Computed values

Tl₂Ti(IO₃)₆ (No. 148), at 300 K / r²SCAN / lattice thermal conductivity within one 100 nm grain (a) 0.88 W/(m K) / lattice thermal conductivity within one 100 nm grain (b) 0.88 W/(m K) / lattice thermal conductivity within one 100 nm grain (c) 0.84 W/(m K)
Ba₄Ga₄SnSe₁₂ (No. 114), at 300 K / r2SCAN+rVV10 / lattice thermal conductivity within one 100 nm grain (a) 0.59 W/(m K) / lattice thermal conductivity within one 100 nm grain (b) 0.59 W/(m K) / lattice thermal conductivity within one 100 nm grain (c) 1.1 W/(m K)
SmOBr (P4/nmm), at 600 K / r2SCAN+rVV10 / lattice thermal conductivity within one 100 nm grain (a) 3.8 W/(m K) / lattice thermal conductivity within one 100 nm grain (b) 3.8 W/(m K) / lattice thermal conductivity within one 100 nm grain (c) 0.69 W/(m K)
barium tetragermanate-type BaSi₄O₉ (No. 150), at 300 K / r²SCAN / lattice thermal conductivity within one 100 nm grain (a) 2.5 W/(m K) / lattice thermal conductivity within one 100 nm grain (b) 2.5 W/(m K) / lattice thermal conductivity within one 100 nm grain (c) 8.9 W/(m K)
LiHoO2 (P21/c), at 600 K / r²SCAN / lattice thermal conductivity within one 100 nm grain (a) 2.7 W/(m K) / lattice thermal conductivity within one 100 nm grain (b) 2.7 W/(m K) / lattice thermal conductivity within one 100 nm grain (c) 2.4 W/(m K)
MgScRhO4 (Imma), at 600 K / r²SCAN / lattice thermal conductivity within one 100 nm grain (a) 8.9 W/(m K) / lattice thermal conductivity within one 100 nm grain (b) 11 W/(m K) / lattice thermal conductivity within one 100 nm grain (c) 7.2 W/(m K)
CuAs₂O₆ (No. 12), at 300 K / r²SCAN / lattice thermal conductivity within one 100 nm grain (a) 12 W/(m K) / lattice thermal conductivity within one 100 nm grain (b) 12 W/(m K) / lattice thermal conductivity within one 100 nm grain (c) 5.6 W/(m K)
InSiO₃ (No. 162), at 300 K / r²SCAN / lattice thermal conductivity within one 100 nm grain (a) 11 W/(m K) / lattice thermal conductivity within one 100 nm grain (b) 11 W/(m K) / lattice thermal conductivity within one 100 nm grain (c) 4.5 W/(m K)
Tb₆OsI₁₀ (No. 2), at 600 K / r2SCAN+rVV10 / lattice thermal conductivity within one 100 nm grain (a) 0.40 W/(m K) / lattice thermal conductivity within one 100 nm grain (b) 0.33 W/(m K) / lattice thermal conductivity within one 100 nm grain (c) 0.32 W/(m K)
Ag₂In₂Te₃S (No. 5), at 300 K / r2SCAN+rVV10 / lattice thermal conductivity within one 100 nm grain (a) 0.63 W/(m K) / lattice thermal conductivity within one 100 nm grain (b) 0.61 W/(m K) / lattice thermal conductivity within one 100 nm grain (c) 0.56 W/(m K)
Rb₂AgPS₄ (No. 2), at 300 K / r2SCAN+rVV10 / lattice thermal conductivity within one 100 nm grain (a) 0.48 W/(m K) / lattice thermal conductivity within one 100 nm grain (b) 0.46 W/(m K) / lattice thermal conductivity within one 100 nm grain (c) 0.39 W/(m K)
Li₂O₂ (No. 189), at 300 K / r²SCAN / lattice thermal conductivity within one 100 nm grain (a) 5.9 W/(m K) / lattice thermal conductivity within one 100 nm grain (b) 5.9 W/(m K) / lattice thermal conductivity within one 100 nm grain (c) 9.5 W/(m K)
SrMgVF₆ (No. 163), at 300 K / r2SCAN+U / lattice thermal conductivity within one 100 nm grain (a) 3.2 W/(m K) / lattice thermal conductivity within one 100 nm grain (b) 3.2 W/(m K) / lattice thermal conductivity within one 100 nm grain (c) 2.8 W/(m K)
Zn2MnPd2O8 (C2/m), at 300 K / r²SCAN / lattice thermal conductivity within one 100 nm grain (a) 3.4 W/(m K) / lattice thermal conductivity within one 100 nm grain (b) 7.9 W/(m K) / lattice thermal conductivity within one 100 nm grain (c) 7.2 W/(m K)
Ga4SiO8 (C2/m), at 300 K / r²SCAN / lattice thermal conductivity within one 100 nm grain (a) 4.6 W/(m K) / lattice thermal conductivity within one 100 nm grain (b) 12 W/(m K) / lattice thermal conductivity within one 100 nm grain (c) 5.5 W/(m K)
YCrOTe₂ (No. 12), at 600 K / r²SCAN (remark: metallic, and in good metals electrons carry most of the heat; the lattice part leaves out scattering by electrons, so may be too high) / lattice thermal conductivity within one 100 nm grain (a) 1.2 W/(m K) / lattice thermal conductivity within one 100 nm grain (b) 2.1 W/(m K) / lattice thermal conductivity within one 100 nm grain (c) 0.81 W/(m K)
Pt3CrO8 (P63mc), at 600 K / r²SCAN / lattice thermal conductivity within one 100 nm grain (a) 11 W/(m K) / lattice thermal conductivity within one 100 nm grain (b) 11 W/(m K) / lattice thermal conductivity within one 100 nm grain (c) 5.1 W/(m K)
SrZr(BO₃)₂ (No. 148), at 600 K / r²SCAN / lattice thermal conductivity within one 100 nm grain (a) 2.5 W/(m K) / lattice thermal conductivity within one 100 nm grain (b) 2.5 W/(m K) / lattice thermal conductivity within one 100 nm grain (c) 1.5 W/(m K)
In2SnSiP4 (Fmm2), at 600 K / r²SCAN (remark: metallic, and in good metals electrons carry most of the heat; the lattice part leaves out scattering by electrons, so may be too high) / lattice thermal conductivity within one 100 nm grain (a) 2.4 W/(m K) / lattice thermal conductivity within one 100 nm grain (b) 2.3 W/(m K) / lattice thermal conductivity within one 100 nm grain (c) 1.9 W/(m K)
Y₂Zr₂O₇ (No. 12), at 300 K / r²SCAN / lattice thermal conductivity within one 100 nm grain (a) 3.7 W/(m K) / lattice thermal conductivity within one 100 nm grain (b) 3.1 W/(m K) / lattice thermal conductivity within one 100 nm grain (c) 2.9 W/(m K)
chalcopyrite MgSnAs₂ (No. 122), at 600 K / r2SCAN+rVV10 / lattice thermal conductivity within one 100 nm grain (a) 2.8 W/(m K) / lattice thermal conductivity within one 100 nm grain (b) 2.8 W/(m K) / lattice thermal conductivity within one 100 nm grain (c) 2.9 W/(m K)
BeGeN₂ (No. 33), at 300 K / r²SCAN / lattice thermal conductivity within one 100 nm grain (a) 20 W/(m K) / lattice thermal conductivity within one 100 nm grain (b) 20 W/(m K) / lattice thermal conductivity within one 100 nm grain (c) 21 W/(m K)
MnCr₂S₄ (No. 12), at 300 K / r²SCAN / lattice thermal conductivity within one 100 nm grain (a) 2.6 W/(m K) / lattice thermal conductivity within one 100 nm grain (b) 6.6 W/(m K) / lattice thermal conductivity within one 100 nm grain (c) 3.6 W/(m K)
PbThI6 (P-31c), at 300 K / r2SCAN+rVV10 / lattice thermal conductivity within one 100 nm grain (a) 0.28 W/(m K) / lattice thermal conductivity within one 100 nm grain (b) 0.28 W/(m K) / lattice thermal conductivity within one 100 nm grain (c) 0.39 W/(m K)